According to r2SCAN, Ag1 O13 P4 Ta1 [P2_12_12_1, no. 19] has a Pugh's ratio B/G of 1.29, a P-wave velocity VP of 4.29 km s⁻¹, a transverse wave speed cT of 2.65 km s⁻¹, a Debye velocity of 2.92 km s⁻¹, a characteristic Debye temperature Θ of 365 K and a κL,min of 0.94 W/m-K.
According to r²SCAN+rVV10, Ga2BiAs [R3m] (remark: metallic, and in good metals electrons carry most of the heat) has a Pugh's ratio B/G of 1.80, a P-wave velocity VP of 3.84 km s⁻¹, a transverse wave speed cT of 2.17 km s⁻¹, a Debye velocity of 2.42 km s⁻¹, a characteristic Debye temperature Θ of 240 K and a κL,min of 0.51 W/m-K.
According to r2SCAN, chalcopyrite-type CuPN2 has a Pugh's ratio B/G of 2.05, a P-wave velocity VP of 8.29 km s⁻¹, a transverse wave speed cT of 4.50 km s⁻¹, a Debye velocity of 5.03 km s⁻¹, a characteristic Debye temperature Θ of 705 K and a κL,min of 2.1 W/m-K.
At the r2SCAN level, C2 Ga1 S1 Sc4 [P-6m2, no. 187] (remark: metallic, and in good metals electrons carry most of the heat) shows a Pugh's ratio B/G of 1.51, a P-wave velocity VP of 7.22 km s⁻¹, a transverse wave speed cT of 4.28 km s⁻¹, a Debye velocity of 4.74 km s⁻¹, a characteristic Debye temperature Θ of 555 K and a κL,min of 1.4 W/m-K.
According to r2SCAN, perovskite-type HoRh3B (remark: metallic, and in good metals electrons carry most of the heat) has a Pugh's ratio B/G of 2.08, a P-wave velocity VP of 5.40 km s⁻¹, a transverse wave speed cT of 2.93 km s⁻¹, a Debye velocity of 3.26 km s⁻¹, a characteristic Debye temperature Θ of 400 K and a κL,min of 1.1 W/m-K.
At the r2SCAN level, Au1 N1 Ta3 [Cmcm, no. 63] (remark: metallic, and in good metals electrons carry most of the heat) shows a Pugh's ratio B/G of 2.68, a P-wave velocity VP of 4.70 km s⁻¹, a transverse wave speed cT of 2.35 km s⁻¹, a Debye velocity of 2.63 km s⁻¹, a characteristic Debye temperature Θ of 318 K and a κL,min of 0.86 W/m-K.
At the r2SCAN level, K3BS3O12 [Ibca] shows a Pugh's ratio B/G of 2.28, a P-wave velocity VP of 4.32 km s⁻¹, a transverse wave speed cT of 2.27 km s⁻¹, a Debye velocity of 2.54 km s⁻¹, a characteristic Debye temperature Θ of 307 K and a κL,min of 0.81 W/m-K.
At the r²SCAN+U level, Na4NiTeO6 [P-1] shows a Pugh's ratio B/G of 1.50, a P-wave velocity VP of 5.96 km s⁻¹, a transverse wave speed cT of 3.54 km s⁻¹, a Debye velocity of 3.92 km s⁻¹, a characteristic Debye temperature Θ of 518 K and a κL,min of 1.4 W/m-K.
According to r2SCAN, Ba1 Ho4 O17 Si5 [P2_1/m, no. 11] has a Pugh's ratio B/G of 2.20, a P-wave velocity VP of 5.93 km s⁻¹, a transverse wave speed cT of 3.16 km s⁻¹, a Debye velocity of 3.53 km s⁻¹, a characteristic Debye temperature Θ of 444 K and a κL,min of 1.2 W/m-K.
According to r2SCAN, Ga1 Ge1 Hf2 [P2_1/m, no. 11] (remark: metallic, and in good metals electrons carry most of the heat) has a Pugh's ratio B/G of 1.70, a P-wave velocity VP of 4.66 km s⁻¹, a transverse wave speed cT of 2.67 km s⁻¹, a Debye velocity of 2.97 km s⁻¹, a characteristic Debye temperature Θ of 336 K and a κL,min of 0.80 W/m-K.
According to r2SCAN, Mo1 Ni7 [P-6m2, no. 187] (remark: metallic, and in good metals electrons carry most of the heat) has a Pugh's ratio B/G of 2.68, a P-wave velocity VP of 6.08 km s⁻¹, a transverse wave speed cT of 3.04 km s⁻¹, a Debye velocity of 3.41 km s⁻¹, a characteristic Debye temperature Θ of 456 K and a κL,min of 1.4 W/m-K.
According to r2SCAN, B10 La2 Rh1 [Pbam, no. 55] (remark: metallic, and in good metals electrons carry most of the heat) has a Pugh's ratio B/G of 1.28, a P-wave velocity VP of 8.20 km s⁻¹, a transverse wave speed cT of 5.07 km s⁻¹, a Debye velocity of 5.59 km s⁻¹, a characteristic Debye temperature Θ of 752 K and a κL,min of 2.1 W/m-K.
At the r2SCAN level, MgPd9In2 [P4/mmm] (remark: metallic, and in good metals electrons carry most of the heat) shows a Pugh's ratio B/G of 4.15, a P-wave velocity VP of 4.38 km s⁻¹, a transverse wave speed cT of 1.87 km s⁻¹, a Debye velocity of 2.11 km s⁻¹, a characteristic Debye temperature Θ of 251 K and a κL,min of 0.72 W/m-K.
At the r2SCAN level, F5 Pd1 Rb2 [P4/mmm, no. 123] shows a Pugh's ratio B/G of 1.88, a P-wave velocity VP of 3.23 km s⁻¹, a transverse wave speed cT of 1.80 km s⁻¹, a Debye velocity of 2.01 km s⁻¹, a characteristic Debye temperature Θ of 223 K and a κL,min of 0.53 W/m-K.
According to r²SCAN+U, Mn6O5F7 [P1] has a Pugh's ratio B/G of 2.09, a P-wave velocity VP of 5.78 km s⁻¹, a transverse wave speed cT of 3.13 km s⁻¹, a Debye velocity of 3.49 km s⁻¹, a characteristic Debye temperature Θ of 460 K and a κL,min of 1.3 W/m-K.
At the r²SCAN+rVV10 level, C6H12Cl4N2O2Sn [P-1, no. 2] shows a Pugh's ratio B/G of 2.15, a P-wave velocity VP of 3.05 km s⁻¹, a transverse wave speed cT of 1.63 km s⁻¹, a Debye velocity of 1.82 km s⁻¹, a characteristic Debye temperature Θ of 238 K and a κL,min of 0.67 W/m-K.